{"compound": "Ag-Sn compound Ag7Sn", "space_group": "Fm-3m, no. 225", "method": "DFT (r2SCAN)", "modulus of rigidity (G) [GPa]": 28, "elastic modulus (E) [GPa]": 76}
{"compound": "LaPd electrode on a-HfO2", "method": "DFT (r2SCAN)", "remark": "a learned potential made the glass; this method failed a lab check: effective work function on HfO₂", "metal gate effective work function [eV]": 3.41}